DFT results

Task: estimate the r2SCAN+rVV10 on a learned potential's paths result for vacancy-mediated Al self-diffusion in cubic In<sub>7</sub>AlP<sub>8</sub> (F-43m) (ion charge: 3, path: the easiest).
Answer: migration energy for hops restricted to the diffusing species' own sites 4.69 eV